Computed values

| Crystal | Space group | Theory | Longitudinal wave velocity of the polycrystalline aggregate [km s⁻¹] | vt (polycrystal) [km s⁻¹] | Debye temperature derived from elastic moduli [K] | measured |
|---|---|---|---|---|---|---|
| NaCdP | F4̄3m | GGA-PBEsol | 4.578 | 2.631 | 314.4 | - |
| Cr₅MoSi₂ | P4̄m2 | GGA-PBEsol | 8.045 | 4.629 | 673.5 | - |
| zinc-blende CdS | - | HSE | 4.239 | 2.000 | 227.7 | CdS (P63mc): longitudinal speed of sound 4.5 km/s (single crystal, 300 K, piezoelectrically active mode), transverse speed of sound 1.8 km/s (300 K); CdS (hexagonal, P63mc): Debye temperature 215 K |
| Y₃AgAu₂Cu₃In₃ | Imm2 | GGA-PBEsol | 3.811 | 1.755 | 220.4 | - |
| TiAuGa | F4̄3m | PET-OMAD-S (machine-learned potential) | 4.567 | 2.383 | 302.0 | - |
| MgMo₅Se₈ | F4̄3m | MACE-MPA-0 (machine-learned potential) | 4.442 | 1.546 | 187.7 | - |